DFT results

Crystal & Symmetry & Functional & Result \\
\hline
cubic Tm$_{8}$Rh$_{3}$Ir$_{5}$ & Pm-3m & r²SCAN & unit cell volume (16 atoms) 301.6 Å³ \\
cubic Pt$_{3}$In$_{7}$ & Im-3m & r²SCAN & unit cell volume (40 atoms) 859.2 Å³ \\
hexagonal ScPt$_{2}$Sn & P6$_{3}$/mmc & r²SCAN & unit cell volume 149.1 Å³; number of formula units Z 2 \\
HfZrO4 & P21 & MACE-MPA-0 (machine-learned potential) & unit cell volume 144.4 Å³; number of atoms in the cell 12 \\
VO[BO2F(OH)] & P212121 & r2SCAN+U+rVV10 & unit cell volume 299.2 Å³; number of formula units Z 4 \\
Sn2SeSTe2 & Pm & r2SCAN+rVV10 & unit cell volume 173.1 Å³; number of formula units Z 1 \\
tetragonal Ti$_{3}$Hf$_{2}$C$_{2}$N$_{3}$ & I4/mmm & LDA & unit cell volume (20 atoms) 207.6 Å³; volume per atom 10.38 Å³ \\
rhombohedral Sc$_{3}$Ga$_{3}$WO$_{12}$ & R3 & LDA & unit cell volume (hexagonal axes, Z = 3) 597.8 Å³ \\
Sn3Se4 & C2/m & r²SCAN & unit cell volume 392.2 Å³; number of formula units Z 2; volume per atom 28.01 Å³ \\
orthorhombic YSc$_{4}$O & Cmcm & r²SCAN & unit cell volume 504.0 Å³; number of atoms in the cell 24 \\
trigonal Nb$_{2}$VCN$_{2}$ & P-3m1 & SevenNet-0 (machine-learned potential) & unit cell volume (6 atoms) 63.08 Å³ \\
tetragonal GaTiTaO$_{6}$ & P4$_{2}$nm & PBE+D3 & unit cell volume (Z = 2) 194.9 Å³ \\
orthorhombic C$_{2}$Si$_{3}$ & Imm2 & PBEsol & unit cell volume (Z = 4) 236.2 Å³ \\
Sr2La2Cu3O10 & I4/mmm & r²SCAN & unit cell volume (Z = 2) 407.3 Å³; volume per atom 11.98 Å³ \\
wurtzite-derived BeCN$_{2}$ & - & r²SCAN & unit cell volume 98.24 Å³; number of atoms in the cell 16 \\
D022 VPt$_{3}$ & I4/mmm & MEAM (force field) & unit cell volume (8 atoms) 115.9 Å³ \\
Na3OI & Pm-3m & PBEsol+D3(BJ) & unit cell volume (5 atoms) 96.11 Å³; volume per atom 19.22 Å³ \\
hexagonal VTaC$_{2}$ & P-6m2 & SevenNet-l3i5 (machine-learned potential) & unit cell volume 48.85 Å³; number of atoms in the cell 4 \\
monoclinic CaLa$_{2}$IrO$_{6}$ & P2$_{1}$/m & r²SCAN & unit cell volume (20 atoms) 293.0 Å³ \\
orthorhombic TaVN$_{2}$ & Pmm2 & HISS+SOC & unit cell volume 37.88 Å³; number of atoms in the cell 4 \\
orthorhombic Pb$_{3}$SnTi$_{2}$O$_{9}$ & Pmm2 & PBE & unit cell volume (Z = 1) 219.2 Å³; volume per atom 14.61 Å³ \\
tetragonal Ru$_{2}$Ni & I4/mmm & SOGGA & unit cell volume (6 atoms) 74.28 Å³ \\
tetragonal InAuO & P4/mmm & PBE & unit cell volume (3 atoms) 54.70 Å³ \\
monoclinic Cu$_{2}$MgCdO$_{4}$ & C2/m & r²SCAN & unit cell volume 173.3 Å³; number of formula units Z 2; volume per atom 10.83 Å³ \\